Computed values

InAsP (P fraction 0.5625)/InAlAs (In fraction 0.6875) (substrate: InAs₀.₄₃₇₅P₀.₅₆₂₅(001)) by HSE06 with spin–orbit coupling -> barrier height for electrons going from InAs₀.₄₃₇₅P₀.₅₆₂₅ to In₀.₆₈₇₅Al₀.₃₁₂₅As 0.157 eV, barrier height for holes going from InAs₀.₄₃₇₅P₀.₅₆₂₅ to In₀.₆₈₇₅Al₀.₃₁₂₅As -0.081 eV, theoretical energy gap of InAs₀.₄₃₇₅P₀.₅₆₂₅ 0.876 eV, theoretical energy gap of In₀.₆₈₇₅Al₀.₃₁₂₅As 0.951 eV
LaInSb2 (P21/m), spin-orbit: if heavy by the Boltzmann equation for a metal (r2SCAN, scaled by Ziman's formula, with PBEsol's spin-orbit correction) -> electrical resistivity due to phonon scattering at 77 K in the Ziman approximation, using r2SCAN with any correction for spin-orbit interaction 10.76 uOhm cm
Zr₂MoIr (No. 225) by r2SCAN -> unscreened free-carrier plasma energy ħω_p 5.60 eV, first (lowest) plasmon energy 13.29 eV, solar absorptivity of the opaque material 41 %, luminous transmittance T_lum for a 10 nm thin film 19 %, absorptive part ε2 of the interband dielectric function averaged from 800 to 2500 nm 25
CrAu₁₄Sn (No. 38) by r2SCAN -> E_form -0.01 eV/atom